HSE predicts that Si on N's site next to a vacancy of N in beta-Si3N4 (P63/m) has a metastable acceptor ionization energy (-1/0) of 3.64 eV, a metastable E_c − ε(-1/0) of 2.13 eV, a metastable ε(-2/-1) − E_v of 3.62 eV and a metastable E_c − ε(-2/-1) of 2.16 eV.
HSE predicts that carbon substituting for lanthanum in hexagonal La2O3 (remark: C_La can rearrange into a lower defect) has a metastable ε(0/+1) − E_v of 4.75 eV, a metastable donor ionization energy (0/+1) of 0.55 eV, a metastable acceptor ionization energy (-1/0) of 3.34 eV, a metastable E_c − ε(-1/0) of 1.96 eV, a metastable ε(-2/-1) − E_v of 4.45 eV and a metastable E_c − ε(-2/-1) of 0.86 eV.
r²SCAN predicts that the silicon–oxygen complex (Si_Hf–O_i) in orthorhombic HfO2 (Pca21) has a metastable acceptor ionization energy (-1/0) of 1.79 eV, a metastable ε(-2/-1) − E_v of 1.07 eV and a metastable ε(-3/-2) − E_v of 4.83 eV.
HSE predicts that the silicon–vacancy complex (Si_Ge–V_Ge) in rutile GeO2 (P42/mnm) (remark: Si_Ge–v_Ge can rearrange into a lower defect) has a metastable ε(-2/-1) − E_v of 1.51 eV and a metastable E_c − ε(-2/-1) of 2.23 eV.